When orthorhombic NaSrI₂Br (Pnma) is calculated with r2SCAN, the unit cell volume (Z = 4) is 704.0 Å³.